DFT results

With r2SCAN meta-GGA, we obtain for TiTaMnRu [F-43m] a real part of the dielectric constant at a wavelength of 633 nm of 24 and an ε2 at 633 nm of 39.